Crystal, Symmetry, Method, Result
SrAgFe2Cl8, C2/m, r2SCAN+U+rVV10 shifted to the HSE06 gap, refractive index at 589 nm (along b) 1.57; refractive index at 589 nm (at 46° from c) 1.78; refractive index at 589 nm (at 16° from a) 2.25
C5H8N4OS, P21/c, r2SCAN+rVV10 shifted to the HSE06 gap, refractive index at 589 nm (at 39° from c) 1.64; refractive index at 589 nm (along b) 1.85; refractive index at 589 nm (at 40° from a) 1.90
CsMn2SnCl8, P-3, r2SCAN+U+rVV10 shifted to the HSE06 gap, refractive index at 589 nm (across c) 2.09; refractive index at 589 nm (along c) 2.17
Be2PN3, Cmc2_1, r2SCAN shifted to the HSE06 gap, refractive index at 589 nm (along a) 2.08; refractive index at 589 nm (along b) 2.05; refractive index at 589 nm (along c) 2.09
TaAgBr6, C2/m, r2SCAN+rVV10 shifted to the HSE06 gap, refractive index at 589 nm (along b) 2.50; refractive index at 589 nm (at 48° from c) 2.51; refractive index at 589 nm (at 29° from a) 2.57
ScCuSrS3, P2_1/m, r2SCAN shifted to the HSE06 gap, refractive index at 589 nm (at 30° from a) 2.55; refractive index at 589 nm (along b) 2.71; refractive index at 589 nm (at 46° from c) 2.85
CrYbTeO6, P-31c, r2SCAN+U shifted to the HSE06 gap, refractive index at 589 nm (across c) 1.99; refractive index at 589 nm (along c) 1.97
Ra4CeMn3O12, R-3m, r2SCAN+U shifted to the HSE06 gap, refractive index at 589 nm (across c) 2.26; refractive index at 589 nm (along c) 2.37
PaRb3Se8, I-42m, r2SCAN+rVV10 shifted to the HSE06 gap, refractive index at 589 nm (across c) 2.52; refractive index at 589 nm (along c) 2.92
CdAsBr, P2_1/m, r2SCAN+rVV10 shifted to the HSE06 gap, refractive index at 589 nm (at 7° from a) 2.64; refractive index at 589 nm (along b) 2.80; refractive index at 589 nm (nearly perpendicular to the ab plane) 2.83
CaB5O7F3, Cmc2_1, r2SCAN shifted to the HSE06 gap, refractive index at 589 nm (along a) 1.56; refractive index at 589 nm (along b) 1.50; refractive index at 589 nm (along c) 1.54
PbCdI2Br2, C2/m, r2SCAN+rVV10 shifted to the HSE06 gap, refractive index at 589 nm (at 40° from a) 2.29; refractive index at 589 nm (along b) 2.33; refractive index at 589 nm (at 12° from c) 2.42